First-principles data

Crystal	Space group	Method	Remark	Result
In₂Hf₃N₂	C2/m, #12	DFT-r2SCAN	-	net moment 0.00 μB/formula unit
CoPt2Ni	Cmmm	DFT (LDA)	-	total magnetic moment per formula unit 3.16 μB
BaMnP2O7	P21/c	r²SCAN+U	-	net moment 0.00 μB/formula unit
Mn₇Ge	Fm3̄m, #225	DFT (LDA)	another spin order may be lower	net magnetic moment per formula unit 18.19 μB
MnHgLa₂O₆	P2₁/c, #14	DFT-PBE	-	total magnetic moment 0.00 μB/formula unit
Sn₂Mn	Pnnm, #58	DFT-r2SCAN	not the ground state	net moment per formula unit 3.32 μB
Fe₂W	Fd3̄m, #227	DFT-r2SCAN	-	total magnetic moment 4.97 μB/formula unit
Ta2Se2S	P21/m	DFT-r2SCAN	-	total spin moment 0.00 μB/formula unit
Ge2SiC	I-42d	DFT-HSE06	-	total spin moment per formula unit 0.00 μB
Sc3AgO	I4/mcm	r²SCAN+rVV10	-	total magnetic moment per formula unit 0.00 μB
Ga₂Zn₂TbSr	P3̄m1, #164	DFT-HSE06	another spin order may be lower	total spin moment 6.10 μB per formula unit
RuCrBaP₂	I4̄m2, #119	DFT-r2SCAN	-	total spin moment per formula unit 0.00 μB
TiICl₂	P1, #1	r²SCAN+U	-	magnetic moment per formula unit 1.0 μB
Hf3Fe2IrSb3	Imm2	DFT-PBE	-	total magnetic moment 1.95 μB per formula unit
Ru₂NiBa₃O₉	P3̄m1, #164	r²SCAN+U	-	net magnetic moment 0.00 μB per formula unit
GaCo₂Fe₂	R3̄m, #166	PBEsol+SOC	-	total magnetic moment 7.47 μB per formula unit